DFT results

formula & symmetry & functional & remark & result \\
\hline
Ca$_2$ZrTaN$_4$ & P2/m, No. 10 & DFT (r2SCAN) & - & states at the Fermi level 0.20 per eV per atom \\
Sc3Ni2Ag3 & P-62m & DFT (r2SCAN) & - & wavelength (dip in reflectance) 440 nm; reflectance (dip in reflectance) 45 % \\
Rb$_2$LiAlBi$_2$ & Ibam, No. 72 & r2SCAN with spin–orbit coupling & The undoped crystal's own electrons and holes change the coefficient by 10 μV/K or more up to 10¹⁸ per cm³ at 600 K and up to 10¹⁹ at 900 K, and the second set's often at heavier doping and lower temperature too. Those values hang on the gap, and on giving electrons and holes the same relaxation time. r2SCAN usually makes a gap too narrow. HSE06 gives these bands a gap of 0.55 eV & undoped Seebeck coefficient with scattering by density of states (300 K) -899 μV/K; undoped Seebeck coefficient with scattering by density of states (600 K) -446 μV/K; undoped Seebeck coefficient with scattering by density of states (900 K) -253 μV/K \\
Nb3Cu & P4/nmm & DFT (r2SCAN) & - & formation energy 0.0 eV per atom \\